Computed values

At the r2SCAN level, a neutral Ca vacancy defect (Vac_Ca) in triclinic CaP3 (calcium triphosphide) (P-1) (Ca-rich) shows an unrelaxed E_form of 4.36 eV and a net moment change of 0.0 μB. According to r2SCAN, a neutral Ag vacancy defect (Vac_Ag) in chalcopyrite AGSe (Ag-rich) has an unrelaxed E_form of 0.97 eV. According to r2SCAN, a neutral O vacancy defect (Vac_O) in monoclinic Au1 La2 O1 P2 (C2/m) (O-rich) has an unrelaxed E_form of 6.57 eV. At the r2SCAN level, a neutral O vacancy defect (Vac_O) in monoclinic Cu1 La4 O7 (C2/m) (site 2b at 0 0.5 0, O-rich) shows an unrelaxed E_form of 3.25 eV and a net moment change of 0.0 μB. According to r2SCAN, a neutral Ga vacancy defect (Vac_Ga) in tetragonal double perovskite Sr2GaSbO6 (Ga-rich) has an unrelaxed E_form of 10.77 eV and a net moment change of 1 μB. According to r2SCAN, a neutral O vacancy defect (Vac_O) in sillenite-type Bi12TiO20 (site 24f at 0.01 0.37 0.75, O-rich) has an unrelaxed E_form of 3.60 eV and a net moment change of 0.0 μB. According to r²SCAN+rVV10, a neutral Sc vacancy in AgScP2S6 (P-31c) (Sc-rich) has an unrelaxed E_form of 8.33 eV. At the r2SCAN level, a neutral B vacancy in Sr3Si2B6O16 (P-1) (site 2i at 0.47 0.31 0.96, B-rich) shows an unrelaxed E_form of 10.85 eV and a net moment change of 1 μB.